Simulation summary

Within r²SCAN, VMoMn4 (space group C2, #5) is found to have a V-site Vzz of 1.21 ×10²¹ V/m², an EFG asymmetry parameter η at the V site of 0.86, an absolute value of the nuclear quadrupole coupling constant of vanadium of 1.53 MHz, a highest nuclear quadrupole resonance frequency of vanadium of 0.301 MHz, a Mo-site Vzz of 1.77 ×10²¹ V/m² and an EFG asymmetry parameter η at the Mo site of 0.75.
Within r²SCAN, Cu2In3Ga9 (space group Immm, #71) is found to have a Cu 3d PDOS at EF (states/eV/Cu atom) of 0.096, an In 5s PDOS at EF (states/eV/In atom) of 0.17, an In 5p PDOS at EF (states/eV/In atom) of 0.21, a Ga 4s PDOS at EF (states/eV/Ga atom) of 0.084 and a Ga 4p PDOS at EF (states/eV/Ga atom) of 0.27.
SrMnRuP2 (space group I-4m2, #119) was studied in r2SCAN with spin–orbit coupling, where its local orbital moment on Ru with [0.04 0 1] as the spin quantisation axis equals 0.000 μ_B and its Ru orbital moment for magnetization along the b axis equals 0.003 μ_B.
Within r2SCAN with HSE06 band edges, a Eu atom occupying a Sr lattice site in Ba2SrWO6 (space group R-3, #148) (remark: Its formation energy is below zero at every Fermi level, so either the crystal takes up this defect in bulk, or a competing phase that would limit it isn't listed) is found to have a zero-phonon energy for electron capture at a centre of charge +2 of 3.12 eV, a relaxation energy E_rel (electron capture, initial charge +2) of 0.54 eV, a mean phonon energy of the q → q − 1 electron-capture transition with q = +2 of 64 meV, a lower bound on the Huang–Rhys factor S for electron capture in charge state +2 of 8.4, a classical CC-diagram barrier to nonradiative electron trapping by a defect of charge +2 of 3.09 eV and a peak emission energy Eem for electron capture at charge +2 (if radiative) of 2.58 eV.
LaYTe3 (space group Pnma) was studied in r2SCAN+rVV10, where its V/N equals 32 Å³/atom.
An In atom occupying a Cd lattice site (site 7 of 7) in Cd7Se5Te2 (space group R3m, #160) (1/21 substitution) was studied in r²SCAN, where its substitutional energy equals 0.8 eV.
Within AFQMC on cohesion (against r2SCAN), LiPN2 (space group Pna2_1, #33) is found to have an auxiliary-field quantum Monte Carlo correction to the cohesive energy of 0.06 eV/atom.
SbSeS5 (space group P1, #1) was studied in r2SCAN+rVV10, where its electron band mass equals 0.92 m0.
Hole carriers in SrCaSi (space group Pnma, #62) was studied in r2SCAN with spin–orbit coupling (remark: The undoped crystal's own electrons and holes change the coefficient by 10 μV/K or more up to 10¹⁸ per cm³ at 600 K and up to 10¹⁹ at 900 K, and the second set's often at heavier doping and lower temperature too. Those values, of which some even have their sign reversed, hang on the gap, and on giving electrons and holes the same relaxation time. r2SCAN usually makes a gap too narrow), where its Seebeck coefficient at 300 K and a carrier concentration of 1e+18 cm⁻³ equals 577 uV/K, its Seebeck coefficient at 300 K and a carrier concentration of 1e+19 cm⁻³ equals 380 uV/K, its Seebeck coefficient at 300 K and a carrier concentration of 1e+20 cm⁻³ equals 194 uV/K and its Seebeck coefficient at 300 K and a carrier concentration of 1e+21 cm⁻³ equals 54 uV/K.
Within GGA-PBEsol, Ca2Ir4ZnSi3 (space group P-4m2) is found to have a near-Fermi-level density of states (DOS, window half-width ≈ 0.2 eV) of 0.318 states/eV per atom, a Voigt–Reuss–Hill shear modulus of 56.25 GPa, a Hill-averaged Young's modulus of 151.3 GPa, an elastic tensor component C11 of 238.8 GPa, an elastic tensor component C12 of 112.3 GPa and an elastic tensor component C13 of 132.1 GPa.
Within r2SCAN+rVV10, TlAuPuTe3 (space group Cmcm, #63) is found to have a spacing between the uppermost valence band and the next one of like spin of 0.00 eV.
Within r2SCAN+rVV10, Aea2 Si2CN4(100) on Pm-3m Ca3SnO(110) is found to have a W_sep of 1.39 J m-2, a minimum distance across the interface d_min of 2.43 Å and an interface dipole potential step ΔV of 1.98 eV.